First-principles data

## monoclinic AgSc(SeO<sub>4</sub>)<sub>2</sub> (C2/m)
r²SCAN shifted to the HSE06 gap results
energy at which direct absorption first reaches 1 per micrometre: 4.35 eV
calculated absorption threshold measured from the band-gap energy: 0.38 eV
energy at which direct absorption first reaches 10 per micrometre: 5.32 eV
optical absorption coefficient for vertical transitions at a wavelength of 589 nm: 0.00 per μm
ideal solar cell efficiency for a 0.5 μm thick absorber with direct absorption only: 0.0 %

## Ag4Au4Te (I4/mmm)
DFT-r2SCAN results
density of electronic states at ε<sub>F</sub>: 0.31 per eV per atom

## orthorhombic La<sub>5</sub>Ir<sub>2</sub>Ag<sub>2</sub> (Cmce)
DFT-r2SCAN results
calculated fundamental gap including spin–orbit effects: 0.00 eV

## tetragonal strontium magnesium molybdenum oxide
DFT-r2SCAN results
ΔH<sub>f</sub>: -2.90 eV atom⁻¹

## orthorhombic Mg<sub>4</sub>TeSe<sub>2</sub>S (Pmn2<sub>1</sub>)
DFT-HSE06 results
calculated minimum direct energy gap: 3.63 eV

## KCaInTe3 (Cmcm)
r²SCAN+rVV10 results
atomic volume: 35.5 A^3/atom

## monoclinic CsSm(CO<sub>3</sub>)<sub>2</sub> (C2/c), Tm<sub>Sm</sub>
r²SCAN with HSE06 band edges results
ZPL of the conduction-band-to-defect transition (initial charge state +1): 4.89 eV
Franck-Condon shift d<sub>FC</sub> for capture of an electron by a center of charge +1: 1.28 eV
mean energy of the phonons coupled to electron capture by a center of charge +1: 86 meV
classical barrier for electron capture by multiphonon emission at a center of charge +1: 2.55 eV
E<sub>em</sub> (radiative e⁻ capture, initial charge +1): 3.61 eV
emission FWHM at 300 K for electron capture in charge state +1: 0.81 eV

## V12MoAl3 (Pmmm)
DFT-r2SCAN results
largest on-site spin moment (sphere-integrated): 0.41 μB

## Ba2Ir2GeSi (P4mm)
r²SCAN+rVV10 results
average Bader volume of Ba: 38.9 Å^3
average Bader volume of Ir: 21.9 Å^3
average Bader volume of Ge: 24.6 Å^3
average Bader volume of Si: 21.3 Å^3

## C4H4AgN3O2 (#29)
r²SCAN+rVV10 results
m<sub>e</sub>*[100]: 4.2 m0

## monoclinic Ba<sub>2</sub>HgTeO<sub>6</sub> (C2/m)
DFT-r2SCAN results
remark: no self-trapped carrier was found
electron self-trapping energy: 0.00 eV

## orthorhombic ZnGe<sub>2</sub>P (Pmm2)
DFT-r2SCAN results
mean net atomic charge of Zn from Bader analysis: 0.47 e
mean net atomic charge of Ge from Bader analysis: 0.12 e
mean net atomic charge of P from Bader analysis: -0.72 e